{"compound": "Mn2Sr3O7", "space_group": "I4/mmm", "method": "r2SCAN + SOC", "anisotropy constant K [MJ/m³]": 0.037, "magnetic anisotropy ΔE [meV per magnetic atom]": 0.017}
{"compound": "interface of AlP0.375As0.625 with Al0.4375Ga0.5625As0.4375P0.5Sb0.0625 grown on GaP0.625Sb0.375(001)", "method": "HSE06 + SOC", "E_c(Al0.4375Ga0.5625As0.4375P0.5Sb0.0625) - E_c(AlP0.375As0.625) [eV]": 0.228, "E_v(AlP0.375As0.625) - E_v(Al0.4375Ga0.5625As0.4375P0.5Sb0.0625) [eV]": -0.380, "computed E_g(AlP0.375As0.625) [eV]": 1.872, "computed E_g(Al0.4375Ga0.5625As0.4375P0.5Sb0.0625) [eV]": 1.719}
{"compound": "Zr2Sc2Si3GeAs4", "space_group": "Fmm2", "method": "PBEsol", "E_f [eV/atom]": -0.73}
{"compound": "ScHSSe", "space_group": "Cmc2_1", "system": "+1% biaxial strain parallel to (010)", "method": "HSEsol", "computed bandgap [eV]": 1.90}
{"compound": "stannite Cu2CdSnS4", "space_group": "I-42m", "system": "Mg on Cu's site, in the growth that favours it most", "method": "r2SCAN with HSE06 band edges", "defect formation energy ΔH_D,q (q = +1, E_F = E_V) [eV]": -0.17, "defect formation energy ΔH_D,q (q = 0, E_F = E_V) [eV]": 0.89}
{"compound": "As16P5Se79 glass (at.%)", "method": "r2SCAN+rVV10", "remark": "a learned potential made the glass", "dielectric constant (electronic part)": 7.70, "static dielectric constant": 11.8}
{"compound": "Ga2Te2Se", "space_group": "Cc", "method": "r2SCAN and r2SCAN+rVV10", "low-frequency dielectric constant": 13.0}
{"compound": "wurtzite GaN", "system": "hydrogen interstitial paired with sulfur replacing nitrogen (H_{i}–S_{N})", "method": "r2SCAN", "metastable (+2/+1) level relative to the valence band maximum [eV]": 2.30, "metastable (+1/0) level relative to the valence band maximum [eV]": 0.88}
{"compound": "ZnCoF6", "space_group": "R-3", "method": "HSE06", "computed lowest direct bandgap [eV]": 3.67}
{"compound": "MnSc2VO6", "space_group": "P1", "method": "HSE06", "maximum absolute site-projected moment within Mn spheres [μ_B]": 4.09, "maximum absolute site-projected moment within V spheres [μ_B]": 0.80}
{"compound": "In3YLa2Te6", "space_group": "C2/m", "method": "r2SCAN+rVV10", "remark": "without LO-TO splitting", "highest optical phonon frequency at Γ [cm⁻¹]": 157}
{"compound": "Sn2Te5", "space_group": "R-3m", "method": "r2SCAN, with independent particles", "imaginary refractive index k of the film at 365 nm": 2.86, "Re(ñ) of the film at 365 nm": 0.99}
{"compound": "Ti4AgZn5", "space_group": "P4/mmm", "method": "r2SCAN", "remark": "metallic, and in good metals electrons carry most of the heat", "ratio of bulk to shear moduli (K/G)": 1.85, "P-wave velocity V_P [km s⁻¹]": 5.39, "transverse elastic wave velocity v_t [km s⁻¹]": 3.02, "Debye velocity [km s⁻¹]": 3.36, "θ_Debye [K]": 402, "amorphous limit of the lattice thermal conductivity [W/(m·K)]": 1.0}
{"compound": "Y5Sb3", "space_group": "P6_3/mcm", "method": "r2SCAN+rVV10", "net spin magnetic moment including spin–orbit interaction [μB per formula unit]": 1.33}
{"compound": "PdP2O7", "space_group": "P21/c", "system": "at 600 K", "method": "r2SCAN", "upper cut-off frequency enclosing 50% of the integrated spectral thermal conductivity κ(ω) [cm⁻¹]": 57, "upper cut-off frequency enclosing 90% of the integrated spectral thermal conductivity κ(ω) [cm⁻¹]": 173}
{"compound": "LaSF", "space_group": "P6_3/mmc", "method": "r2SCAN shifted to the HSE06 gap", "threshold energy for direct absorption of 1 per micrometer [eV]": 3.11, "computed E_onset − E_g [eV]": 0.19, "threshold energy for direct absorption of 10 per micrometer [eV]": 4.21, "589 nm absorption coefficient due to k-conserving transitions [per μm]": 0.00, "ideal solar cell efficiency for a 0.5 μm thick absorber with direct absorption only [%]": 3.9}